Simulation summary

Ba2YO3 (space group No. 129) by r²SCAN+rVV10 → unit-cell volume 271.6 Å³, number of atoms in the cell 12
MgRu2ZnGa2 (space group No. 164) by PET-MAD-S 1.6 (machine-learned potential) → unit-cell volume 85.10 Å³, number of atoms in the cell 6, volume per atom 14.18 Å³
Cd3SbBr3 (space group No. 6) by DFT-PBEsol → unit-cell volume (7 atoms) 257.8 Å³
In2Mg (space group No. 140) by DFT-PBEsol → unit-cell volume (Z = 4) 293.1 Å³, volume per atom 24.42 Å³